RhAcGe3 [Pm-3n]
functional: DFT (r2SCAN)
cell volume V: 817.6 Å³
number of atoms in the cell: 40
volume per atom: 20.44 Å³